{"compound": "SnZn₂Rh₅B₂", "space_group": "P4/mbm", "method": "DFT-r2SCAN", "heat of formation [eV per atom]": -0.4}
{"compound": "AuPdZr₄", "space_group": "P4/mmm", "method": "BEEF-vdW", "heat of formation [eV per atom]": -0.4}
{"compound": "Al₂BN₂Sb", "space_group": "P3m1", "method": "DFT (LDA)", "remark": "doubtful: it includes the strain energy of another functional's geometry", "heat of formation [eV per atom]": -0.8}
{"compound": "LaFe12", "space_group": "I4/mmm", "method": "DFT-r2SCAN", "heat of formation [eV per atom]": 0.1}
{"compound": "TlCdAsCl6", "space_group": "P312", "method": "DFT-r2SCAN", "heat of formation [eV per atom]": -1.1}
{"compound": "CrBaF₆", "space_group": "C2/m", "method": "r2SCAN+U", "heat of formation [eV per atom]": -3.3}
{"compound": "BiSb₃Se₄Te₂", "space_group": "Pm", "method": "r2SCAN+D3(BJ)", "heat of formation [eV per atom]": -0.2}
{"compound": "Rh₂YGeSi", "space_group": "I4mm", "method": "DFT-r2SCAN", "heat of formation [eV per atom]": -1.1}